Y2Se3 (diyttrium triselenide) (No. 164) by LDA+SOC -> G_Hill 16.20 GPa, Hill Young's modulus E_H 44.86 GPa, C11 83.74 GPa, C12 59.56 GPa, C13 56.21 GPa
C2H4LiO5P (No. 14) by r²SCAN+rVV10 -> electron mass 8° off the a-axis 3.5 mₑ, b-axis electron effective mass 9.6 mₑ, effective electron mass at 8° to the ab-plane normal 27 mₑ
Ag2BaSiSe3S (No. 1) by DFT (r2SCAN) (remark: signs depend on the cell's orientation) -> frequency-doubling coefficient d11 11.1 pm/V, frequency-doubling coefficient d22 7.31 pm/V, frequency-doubling coefficient d23 -6.37 pm/V, frequency-doubling coefficient d12 -3.27 pm/V, frequency-doubling coefficient d31 3.23 pm/V, frequency-doubling coefficient d13 -2.58 pm/V
MnZnF4 (C2/c) by SOGGA11 (remark: doubtful: it includes the strain energy of another functional's geometry) -> formation energy per atom -1.91 eV/atom
ZnCu2Sc (No. 194) by DFT (r2SCAN) -> mean Bader atomic volume of scandium 11.1 Å³, mean Bader atomic volume of copper 16.6 Å³, mean Bader atomic volume of zinc 15.9 Å³
Co2LiP3O10 (No. 11) by hybrid DFT (HSE06) -> max. abs. magnetic moment per Co atom (within atomic spheres) 2.65 μ_B
Ba2TiO4 (dibarium titanate) (No. 139), holes by HSE06 + spin-orbit coupling -> thermopower at 600 K for a doping level of 1e+18 cm⁻³ 746 μV K⁻¹, thermopower at 600 K for a doping level of 1e+19 cm⁻³ 548 μV K⁻¹, thermopower at 600 K for a doping level of 1e+20 cm⁻³ 351 μV K⁻¹, thermopower at 600 K for a doping level of 1e+21 cm⁻³ 167 μV K⁻¹
ThSiO4 (I41/amd) by HSE06, on the structure from r²SCAN -> HSE06 electronic dielectric constant 3.36